Computed values

ordered Ga0.5Al0.5P in P-4m2, No. 115, Mg_Ga defect | HSE06 | acceptor ionization energy (0/1-) 0.06 eV | (0/1-) thermodynamic transition level below the conduction band edge 2.23 eV
CuInHfS4 in Imma, No. 74, In_Hf defect | r²SCAN with HSE06 band edges | acceptor ionization energy (0/1-) 0.02 eV | (0/1-) thermodynamic transition level below the conduction band edge 1.28 eV
RbNdMo2O8 in Pbcn, Nb on Mo's site | HSE06 (remark: 4f levels left out) | (1+/1-) thermodynamic transition level above the valence band edge 1.64 eV | (1+/1-) thermodynamic transition level below the conduction band edge 3.49 eV
BaSi2-type BaGe2, P_Ge defect, Wyckoff site 4c, atomic coordinates 0.2, 0.25, 0.46 | HSE06 (remark: further charges may be stable) | (1+/1-) thermodynamic transition level above the valence band edge 0.95 eV | (1+/1-) thermodynamic transition level below the conduction band edge 0.04 eV
Li3SmSb2 in P-3m1, Sm vacancy | HSE06 (remark: further charges may be stable; 4f levels left out) | acceptor ionization energy (0/1-) 0.00 eV | (0/1-) thermodynamic transition level below the conduction band edge 0.07 eV | (1-/2-) thermodynamic transition level above the valence band edge 0.02 eV | (1-/2-) thermodynamic transition level below the conduction band edge 0.06 eV | (2-/3-) thermodynamic transition level above the valence band edge 0.04 eV | (2-/3-) thermodynamic transition level below the conduction band edge 0.03 eV
Cu2MgSiSeS3 in Cm, No. 8, V_Se defect | HSE06 | (2+/0) thermodynamic transition level above the valence band edge 0.48 eV | (2+/0) thermodynamic transition level below the conduction band edge 2.20 eV | acceptor ionization energy (0/1-) 2.07 eV | (0/1-) thermodynamic transition level below the conduction band edge 0.62 eV | (1-/2-) thermodynamic transition level above the valence band edge 2.45 eV | (1-/2-) thermodynamic transition level below the conduction band edge 0.24 eV
In7AlP8 in F-43m, interstitial P | r²SCAN+rVV10 with HSE06 band edges | (3+/2+) thermodynamic transition level above the valence band edge 0.12 eV | (3+/2+) thermodynamic transition level below the conduction band edge 1.57 eV | (2+/1+) thermodynamic transition level above the valence band edge 0.24 eV | (2+/1+) thermodynamic transition level below the conduction band edge 1.46 eV | (1+/0) thermodynamic transition level above the valence band edge 0.34 eV | donor ionization energy (1+/0) 1.36 eV
Ca2Al2Hf2O9 in Pbcn, No. 60, Hf_Al defect | HSE06 | (1+/0) thermodynamic transition level above the valence band edge 5.86 eV | donor ionization energy (1+/0) 0.99 eV | acceptor ionization energy (0/1-) 5.88 eV | (0/1-) thermodynamic transition level below the conduction band edge 0.97 eV | (1-/2-) thermodynamic transition level above the valence band edge 6.19 eV | (1-/2-) thermodynamic transition level below the conduction band edge 0.65 eV
Si2N2O in Cmc2_1, No. 36, V_N–Al_Si complex | HSE06 (remark: Al_Si–v_N(+2) can rearrange into a lower defect; Al_Si–v_N can rearrange into a lower defect) | (2+/0) thermodynamic transition level above the valence band edge 0.96 eV | (2+/0) thermodynamic transition level below the conduction band edge 5.65 eV
Sn3O4 in P2_1/c, No. 14, F_O defect, 4e (0.23, 0.68, 0.5) | DD-RSH-CAM | (1+/1-) thermodynamic transition level above the valence band edge 2.28 eV | (1+/1-) thermodynamic transition level below the conduction band edge 0.63 eV
YPSe3S in P-1, No. 2, N_Se defect, Wyckoff position 2i (0.12, 0.53, 0.77) | HSE06 (remark: further charges may be stable) | (1+/1-) thermodynamic transition level above the valence band edge 0.57 eV | (1+/1-) thermodynamic transition level below the conduction band edge 1.58 eV
α-NaFeO2-type SrHfN2 in R-3m, interstitial Hf | HSE06 (remark: further charges may be stable) | (4+/3+) thermodynamic transition level above the valence band edge 1.17 eV | (4+/3+) thermodynamic transition level below the conduction band edge 0.02 eV | (3+/2+) thermodynamic transition level above the valence band edge 1.19 eV | (3+/2+) thermodynamic transition level below the conduction band edge 0.00 eV | (2+/1+) thermodynamic transition level above the valence band edge 1.19 eV | (2+/1+) thermodynamic transition level below the conduction band edge 0.00 eV